Calculated properties

Zn2HgCs2Se4 (C2/m) / r2SCAN+rVV10 / E_f: -0.94 eV/atom
Mo2Nb (I4/mmm) / HSE06 (remark: doubtful: it includes the strain energy of another functional's geometry) / E_f: -0.13 eV/atom